SrAg3Ge (space group I4mm)
functional: r2SCAN
intraband plasma frequency: 3.96 eV
RMS Fermi velocity: 5.83 ×10⁵ m/s
product of electrical resistivity ρ and carrier mean free path λ: 19.9 ×10⁻¹⁶ Ω m²
min. plasma freq.: 3.73 eV
max. plasma freq.: 4.39 eV
resistivity–mean free path product along the best axis: 16.6 ×10⁻¹⁶ Ω m²

Al$_{9}$FeLa (space group P6$_{3}$/mmc, hexagonal)
functional: r2SCAN
intraband plasma frequency: 3.58 eV
RMS Fermi velocity: 4.34 ×10⁵ m/s
product of electrical resistivity ρ and carrier mean free path λ: 19.1 ×10⁻¹⁶ Ω m²
min. plasma freq.: 3.55 eV
max. plasma freq.: 3.66 eV
resistivity–mean free path product along the best axis: 18.8 ×10⁻¹⁶ Ω m²

Li3Sr3Ni4N4 (space group Immm)
functional: r2SCAN
intraband plasma frequency: 2.67 eV
RMS Fermi velocity: 3.36 ×10⁵ m/s
product of electrical resistivity ρ and carrier mean free path λ: 24.9 ×10⁻¹⁶ Ω m²
min. plasma freq.: 0.48 eV
max. plasma freq.: 4.51 eV
resistivity–mean free path product along the best axis: 8.84 ×10⁻¹⁶ Ω m²

GaPtNb$_{2}$ (space group Pmmm, orthorhombic)
functional: r2SCAN
intraband plasma frequency: 5.21 eV
RMS Fermi velocity: 5.11 ×10⁵ m/s
product of electrical resistivity ρ and carrier mean free path λ: 10.3 ×10⁻¹⁶ Ω m²
min. plasma freq.: 3.58 eV
max. plasma freq.: 5.87 eV
resistivity–mean free path product along the best axis: 8.02 ×10⁻¹⁶ Ω m²

GaCu$_{5}$Pt$_{6}$ (space group Immm, orthorhombic)
functional: r2SCAN
intraband plasma frequency: 6.07 eV
RMS Fermi velocity: 6.89 ×10⁵ m/s
product of electrical resistivity ρ and carrier mean free path λ: 9.80 ×10⁻¹⁶ Ω m²
min. plasma freq.: 5.80 eV
max. plasma freq.: 6.27 eV
resistivity–mean free path product along the best axis: 9.15 ×10⁻¹⁶ Ω m²

PdAg2Zn3 (space group Cmmm)
functional: r2SCAN
intraband plasma frequency: 8.53 eV
RMS Fermi velocity: 12.2 ×10⁵ m/s
product of electrical resistivity ρ and carrier mean free path λ: 8.40 ×10⁻¹⁶ Ω m²
min. plasma freq.: 8.46 eV
max. plasma freq.: 8.59 eV
resistivity–mean free path product along the best axis: 8.33 ×10⁻¹⁶ Ω m²

SnAgHo (space group P6$_{3}$mc, hexagonal)
functional: r2SCAN
intraband plasma frequency: 1.96 eV
RMS Fermi velocity: 5.37 ×10⁵ m/s
product of electrical resistivity ρ and carrier mean free path λ: 74.9 ×10⁻¹⁶ Ω m²
min. plasma freq.: 1.35 eV
max. plasma freq.: 2.21 eV
resistivity–mean free path product along the best axis: 61.4 ×10⁻¹⁶ Ω m²

TaNbAl2 (space group P4/mmm)
functional: r2SCAN
intraband plasma frequency: 5.35 eV
RMS Fermi velocity: 6.68 ×10⁵ m/s
product of electrical resistivity ρ and carrier mean free path λ: 12.5 ×10⁻¹⁶ Ω m²
min. plasma freq.: 4.49 eV
max. plasma freq.: 6.74 eV
resistivity–mean free path product along the best axis: 8.58 ×10⁻¹⁶ Ω m²

SnInHf$_{4}$ (space group Cmmm, orthorhombic)
functional: r2SCAN
intraband plasma frequency: 3.77 eV
RMS Fermi velocity: 4.11 ×10⁵ m/s
product of electrical resistivity ρ and carrier mean free path λ: 15.5 ×10⁻¹⁶ Ω m²
min. plasma freq.: 3.01 eV
max. plasma freq.: 4.10 eV
resistivity–mean free path product along the best axis: 13.0 ×10⁻¹⁶ Ω m²

Zr$_{8}$Si (space group I4/mmm, tetragonal)
functional: r2SCAN
intraband plasma frequency: 3.05 eV
RMS Fermi velocity: 2.98 ×10⁵ m/s
product of electrical resistivity ρ and carrier mean free path λ: 17.2 ×10⁻¹⁶ Ω m²
min. plasma freq.: 2.94 eV
max. plasma freq.: 3.10 eV
resistivity–mean free path product along the best axis: 16.6 ×10⁻¹⁶ Ω m²

MnCuZn4 (space group P4/mmm)
functional: r2SCAN
intraband plasma frequency: 7.22 eV
RMS Fermi velocity: 9.63 ×10⁵ m/s
product of electrical resistivity ρ and carrier mean free path λ: 10.1 ×10⁻¹⁶ Ω m²
min. plasma freq.: 6.96 eV
max. plasma freq.: 7.34 eV
resistivity–mean free path product along the best axis: 9.54 ×10⁻¹⁶ Ω m²

In$_{2}$Ag (space group I4$_{1}$/amd, tetragonal)
functional: r2SCAN
intraband plasma frequency: 7.09 eV
RMS Fermi velocity: 10.7 ×10⁵ m/s
product of electrical resistivity ρ and carrier mean free path λ: 11.3 ×10⁻¹⁶ Ω m²
min. plasma freq.: 6.02 eV
max. plasma freq.: 7.57 eV
resistivity–mean free path product along the best axis: 9.98 ×10⁻¹⁶ Ω m²

Cr$_{7}$Ba$_{2}$O$_{14}$ (space group R$\bar{3}$m, rhombohedral)
functional: r²SCAN+U
intraband plasma frequency: 0.28 eV
RMS Fermi velocity: 0.64 ×10⁵ m/s
product of electrical resistivity ρ and carrier mean free path λ: 414 ×10⁻¹⁶ Ω m²
min. plasma freq.: 0.04 eV
max. plasma freq.: 0.34 eV
resistivity–mean free path product along the best axis: 278 ×10⁻¹⁶ Ω m²

Co$_{2}$HfSc (space group Fm$\bar{3}$m, cubic)
functional: r2SCAN
intraband plasma frequency: 4.92 eV
RMS Fermi velocity: 6.29 ×10⁵ m/s
product of electrical resistivity ρ and carrier mean free path λ: 13.0 ×10⁻¹⁶ Ω m²
degree of transport spin polarisation: 73 %

Sn$_{2}$Pd$_{2}$Y (space group I4/mmm, tetragonal)
functional: r2SCAN
intraband plasma frequency: 5.33 eV
RMS Fermi velocity: 6.85 ×10⁵ m/s
product of electrical resistivity ρ and carrier mean free path λ: 13.0 ×10⁻¹⁶ Ω m²
min. plasma freq.: 4.81 eV
max. plasma freq.: 6.24 eV
resistivity–mean free path product along the best axis: 9.69 ×10⁻¹⁶ Ω m²

Au$_{12}$Pd$_{5}$Ca$_{2}$ (space group R$\bar{3}$m, rhombohedral)
functional: r2SCAN
intraband plasma frequency: 4.47 eV
RMS Fermi velocity: 6.59 ×10⁵ m/s
product of electrical resistivity ρ and carrier mean free path λ: 17.4 ×10⁻¹⁶ Ω m²
min. plasma freq.: 4.03 eV
max. plasma freq.: 5.24 eV
resistivity–mean free path product along the best axis: 13.2 ×10⁻¹⁶ Ω m²